Compound; Space group; System; Functional; Remark; Adsorption energy of N by RPBE [eV]
BaCuSn₃; Cmmm; (131) facet; RPBE; -; 1.05
Sc₂CSe; P6₃/mmc; -; RPBE; −0.91 eV on another face; -0.59
Sc₃Tl; Pm3̄m; (100) facet; RPBE; -; -3.52
Co₄In₁₃; C2/m; (001) facet; RPBE; -; 0.17
SrRh₃Sb₂; C2/m; -; RPBE; +0.20 eV on another face; -0.13
Ba₃₂Ga₁₂O; P1; (301) facet; RPBE; relaxed again to a volume 13% larger than its try's; -1.23